We ran r²SCAN, harmonic on CoNi<sub>7</sub>Si<sub>8</sub> in P-1 and found that its r2SCAN phonon entropy S<sub>ph</sub>(298 K) is 357 J/(mol K), its max. phonon frequency at q = 0 (r2SCAN, without NAC) is 423 cm-1, its largest imaginary phonon frequency (r2SCAN, given as negative, 0 if none) is 0 cm-1, its r2SCAN frequency of the lowest optical mode at Γ (negative values denote imaginary frequencies) is 125 cm-1, its r²SCAN mean phonon frequency is 267 cm-1 and its E<sub>ZPE</sub> (r2SCAN) is 49.7 meV atom⁻¹.

When GdCuS<sub>2</sub> in P2<sub>1</sub>/c is calculated with r2SCAN, the molar heat capacity at constant volume at 50 K is 29.6 J/(mol K), the molar heat capacity at constant volume at 100 K is 60.4 J/(mol K), the molar heat capacity at constant volume at 200 K is 85.6 J/(mol K), the molar heat capacity at constant volume at 298 K is 92.8 J/(mol K), the molar heat capacity at constant volume at 600 K is 98.0 J/(mol K) and the molar heat capacity at constant volume at 1000 K is 99.2 J/(mol K).

When amorphous Zr67N33 is calculated with r2SCAN (remark: a learned potential made the glass; some cells are partly ordered), the electronic density of states at the Fermi energy is 0.58 per eV per atom and the γ<sub>bare</sub> is 1.7 ×10⁻⁴ k_B/K per atom.

When Y<sub>3</sub>Ga<sub>3</sub>Si in Imm2 is calculated with r2SCAN, the hull distance is 33 meV atom⁻¹, the crystal binding energy relative to isolated atoms is 4.44 eV atom⁻¹, the DOS at E<sub>F</sub> is 0.44 per eV per atom, the band-structure Sommerfeld coefficient γ<sub>band</sub> is 7.28 mJ/(mol K²) and the ρ<sub>calc</sub> is 5.42 g/cc.

We ran r2SCAN on MoNiCu in P-6m2 and found that its hull distance is 86 meV atom⁻¹, its crystal binding energy relative to isolated atoms is 4.66 eV atom⁻¹, its DOS at E<sub>F</sub> is 0.37 per eV per atom, its band-structure Sommerfeld coefficient γ<sub>band</sub> is 2.64 mJ/(mol K²) and its ρ<sub>calc</sub> is 9.82 g/cc.

When Au5GaSn in P4/mmm is calculated with r2SCAN, the hull distance is 91 meV atom⁻¹, the crystal binding energy relative to isolated atoms is 3.33 eV atom⁻¹, the DOS at E<sub>F</sub> is 0.35 per eV per atom, the band-structure Sommerfeld coefficient γ<sub>band</sub> is 5.74 mJ/(mol K²), the ρ<sub>calc</sub> is 14.61 g/cc and the formation energy with SOC is -0.005 eV atom⁻¹.

When Ca5Mg2Ga2 in Cmce is calculated with r2SCAN, the hull distance is 111 meV atom⁻¹, the crystal binding energy relative to isolated atoms is 2.37 eV atom⁻¹, the DOS at E<sub>F</sub> is 0.81 per eV per atom, the band-structure Sommerfeld coefficient γ<sub>band</sub> is 17.10 mJ/(mol K²) and the ρ<sub>calc</sub> is 2.31 g/cc.

We ran r2SCAN on NiGe<sub>3</sub>P<sub>4</sub> in I-42m and found that its phonon entropy S<sub>ph</sub>(50 K) is 13.6 J/(mol K), its phonon entropy S<sub>ph</sub>(100 K) is 52.8 J/(mol K), its phonon entropy S<sub>ph</sub>(200 K) is 134.4 J/(mol K), its phonon entropy S<sub>ph</sub>(298 K) is 198.4 J/(mol K), its phonon entropy S<sub>ph</sub>(600 K) is 327.2 J/(mol K) and its phonon entropy S<sub>ph</sub>(1000 K) is 427.2 J/(mol K).

We ran r²SCAN+rVV10 on Ba<sub>2</sub>RuRhSi<sub>2</sub> in P-4m2 and found that its hull distance is 0.0 meV atom⁻¹, its crystal binding energy relative to isolated atoms is 5.17 eV atom⁻¹, its DOS at E<sub>F</sub> is 0.45 per eV per atom, its band-structure Sommerfeld coefficient γ<sub>band</sub> is 6.42 mJ/(mol K²) and its ρ<sub>calc</sub> is 5.32 g/cc.

When HfTaN in P3m1 is calculated with r2SCAN, the hull distance is 78 meV atom⁻¹, the crystal binding energy relative to isolated atoms is 7.57 eV atom⁻¹, the DOS at E<sub>F</sub> is 0.20 per eV per atom, the band-structure Sommerfeld coefficient γ<sub>band</sub> is 1.44 mJ/(mol K²), the ρ<sub>calc</sub> is 14.5 g/cc and the formation energy with SOC is -1.210 eV atom⁻¹.

We ran r2SCAN on zincblende SiGe and found that its orientation-averaged linear thermal expansion coefficient α<sub>L</sub>(300 K) is 4.366 ppm/°C, its Grüneisen coefficient at a temperature of 300 K is 0.667, its C<sub>p</sub>(300 K) is 42.86 J/(mol K) and its S at 298.15 K is 49.12 J/(mol K).

When Sr6PdAu5 in Cmmm is calculated with r2SCAN, the hull distance is 65 meV atom⁻¹, the crystal binding energy relative to isolated atoms is 3.39 eV atom⁻¹, the DOS at E<sub>F</sub> is 0.62 per eV per atom, the band-structure Sommerfeld coefficient γ<sub>band</sub> is 17.6 mJ/(mol K²), the ρ<sub>calc</sub> is 8.23 g/cc and the formation energy with SOC is -0.720 eV atom⁻¹.

We ran r2SCAN on Sc<sub>9</sub>In<sub>3</sub>O<sub>2</sub> in P-3m1 and found that its hull distance is 9 meV atom⁻¹, its crystal binding energy relative to isolated atoms is 4.76 eV atom⁻¹, its DOS at E<sub>F</sub> is 0.57 per eV per atom, its band-structure Sommerfeld coefficient γ<sub>band</sub> is 18.6 mJ/(mol K²) and its ρ<sub>calc</sub> is 4.84 g/cc.

When Sc<sub>2</sub>FeCuCo<sub>4</sub>C<sub>2</sub> in I4/mmm (at 4 GPa) is calculated with PBEsol+DMFT, the γ is 21.93 mJ/(mol K²).

We ran PBEsol+DMFT on TaNbMo<sub>2</sub> in Pmmm and found that its γ is 6.148 mJ/(mol K²).

When YScFe4 in F-43m is calculated with r2SCAN, the hull distance is 44 meV atom⁻¹, the crystal binding energy relative to isolated atoms is 4.51 eV atom⁻¹, the DOS at E<sub>F</sub> is 1.05 per eV per atom, the band-structure Sommerfeld coefficient γ<sub>band</sub> is 14.76 mJ/(mol K²) and the ρ<sub>calc</sub> is 6.33 g/cc.

We ran r2SCAN on ScSn<sub>3</sub> in Cmcm and found that its hull distance is 27 meV atom⁻¹, its crystal binding energy relative to isolated atoms is 3.78 eV atom⁻¹, its DOS at E<sub>F</sub> is 0.37 per eV per atom, its band-structure Sommerfeld coefficient γ<sub>band</sub> is 3.44 mJ/(mol K²), its ρ<sub>calc</sub> is 6.74 g/cc and its formation energy with SOC is -0.328 eV atom⁻¹.

We ran r²SCAN+rVV10 on HfTiS<sub>6</sub> in Pm and found that its molar heat capacity at constant volume at 50 K is 34.4 J/(mol K), its molar heat capacity at constant volume at 100 K is 92.0 J/(mol K), its molar heat capacity at constant volume at 200 K is 153.6 J/(mol K), its molar heat capacity at constant volume at 298 K is 175.2 J/(mol K), its molar heat capacity at constant volume at 600 K is 192.8 J/(mol K) and its molar heat capacity at constant volume at 1000 K is 196.8 J/(mol K).

When Cs<sub>3</sub>FeBr<sub>5</sub> in I4/mcm is calculated with r²SCAN+U+rVV10, the phonon entropy S<sub>ph</sub>(50 K) is 127.8 J/(mol K), the phonon entropy S<sub>ph</sub>(100 K) is 249.3 J/(mol K), the phonon entropy S<sub>ph</sub>(200 K) is 392.4 J/(mol K), the phonon entropy S<sub>ph</sub>(298 K) is 478.8 J/(mol K), the phonon entropy S<sub>ph</sub>(600 K) is 634.5 J/(mol K) and the phonon entropy S<sub>ph</sub>(1000 K) is 748.8 J/(mol K).

When NbCo<sub>2</sub>NiSi<sub>5</sub> in P3m1 is calculated with PBEsol+DMFT, the γ is 5.166 mJ/(mol K²).

When Mo<sub>2</sub>P<sub>3</sub> in P-6m2 (biaxial ε<sub>∥</sub> = +0.75%, (0001) plane) is calculated with PBEsol+DMFT, the γ is 2.635 mJ/(mol K²).

When NbSbSe<sub>4</sub> in C2/m is calculated with r²SCAN+rVV10, the hull distance is 48 meV atom⁻¹, the crystal binding energy relative to isolated atoms is 3.99 eV atom⁻¹, the DOS at E<sub>F</sub> is 0.20 per eV per atom, the band-structure Sommerfeld coefficient γ<sub>band</sub> is 2.88 mJ/(mol K²), the ρ<sub>calc</sub> is 5.79 g/cc and the formation energy with SOC is -0.587 eV atom⁻¹.

When VRhPd<sub>2</sub> in Pmmn is calculated with r2SCAN, the hull distance is 60 meV atom⁻¹, the crystal binding energy relative to isolated atoms is 4.84 eV atom⁻¹, the DOS at E<sub>F</sub> is 0.57 per eV per atom, the band-structure Sommerfeld coefficient γ<sub>band</sub> is 5.32 mJ/(mol K²) and the ρ<sub>calc</sub> is 10.83 g/cc.

When Hf<sub>2</sub>V<sub>3</sub>Ni in R-3m (same cell size and shape as Ta<sub>2</sub>V<sub>3</sub>Ni) is calculated with PBEsol+DMFT, the γ is 16.308 mJ/(mol K²).

When amorphous Zr50La30Hf20 oxide is calculated with r²SCAN+rVV10 (remark: a learned potential made the glass), the vibrational entropy at room temperature is 2.57 k_B per atom and the phonon zero-point energy is 62.4 meV atom⁻¹.

When MnPt<sub>9</sub>Al<sub>2</sub> in P4/mmm is calculated with r2SCAN, the hull distance is 18 meV atom⁻¹, the crystal binding energy relative to isolated atoms is 5.77 eV atom⁻¹, the DOS at E<sub>F</sub> is 0.77 per eV per atom, the band-structure Sommerfeld coefficient γ<sub>band</sub> is 21.7 mJ/(mol K²), the ρ<sub>calc</sub> is 17.43 g/cc and the formation energy with SOC is -0.619 eV atom⁻¹.

We ran r2SCAN on MnZn<sub>5</sub> in Amm2 and found that its hull distance is 35 meV atom⁻¹, its crystal binding energy relative to isolated atoms is 1.80 eV atom⁻¹, its DOS at E<sub>F</sub> is 0.39 per eV per atom, its band-structure Sommerfeld coefficient γ<sub>band</sub> is 5.46 mJ/(mol K²) and its ρ<sub>calc</sub> is 7.49 g/cc.

We ran r²SCAN+rVV10 on Mg<sub>2</sub>Ga<sub>2</sub>S<sub>5</sub> in P-3m1 and found that its phonon entropy S<sub>ph</sub>(50 K) is 17.1 J/(mol K), its phonon entropy S<sub>ph</sub>(100 K) is 63.9 J/(mol K), its phonon entropy S<sub>ph</sub>(200 K) is 162.0 J/(mol K), its phonon entropy S<sub>ph</sub>(298 K) is 236.7 J/(mol K), its phonon entropy S<sub>ph</sub>(600 K) is 383.4 J/(mol K) and its phonon entropy S<sub>ph</sub>(1000 K) is 495.9 J/(mol K).

We ran PBEsol+DMFT on the (010) face of Ti<sub>4</sub>CN<sub>3</sub> in P2/c (12.0 Å slab) and found that its γ is 8.112 mJ/(mol K²).

We ran r2SCAN on La5Zn2Ga in I4/mcm and found that its hull distance is 31 meV atom⁻¹, its crystal binding energy relative to isolated atoms is 3.51 eV atom⁻¹, its DOS at E<sub>F</sub> is 0.88 per eV per atom, its band-structure Sommerfeld coefficient γ<sub>band</sub> is 16.64 mJ/(mol K²) and its ρ<sub>calc</sub> is 6.25 g/cc.

We ran r2SCAN on C14 TiZn2 in P63/mmc and found that its hull distance is 0.0 meV atom⁻¹, its crystal binding energy relative to isolated atoms is 2.83 eV atom⁻¹, its DOS at E<sub>F</sub> is 0.47 per eV per atom, its band-structure Sommerfeld coefficient γ<sub>band</sub> is 3.36 mJ/(mol K²) and its ρ<sub>calc</sub> is 6.70 g/cc.

We ran r2SCAN on Sc4Ni3 in C2/m and found that its hull distance is 83 meV atom⁻¹, its crystal binding energy relative to isolated atoms is 4.62 eV atom⁻¹, its DOS at E<sub>F</sub> is 0.63 per eV per atom, its band-structure Sommerfeld coefficient γ<sub>band</sub> is 10.36 mJ/(mol K²) and its ρ<sub>calc</sub> is 4.61 g/cc.